First-principles data

Task: estimate the r2SCAN result for Pd4La2GeSi3 (P-4m2).
Answer: reflectance (450 nm) 44 %, reflectance (550 nm) 46 %, reflectance (633 nm) 53 % and reflectance (650 nm) 54 %

Q: What does r2SCAN give for epsilon-Fe2N (P-31m)?
A: The reflectance (450 nm) is 48 %, the reflectance (550 nm) is 50 %, the reflectance (633 nm) is 51 % and the reflectance (650 nm) is 51 %.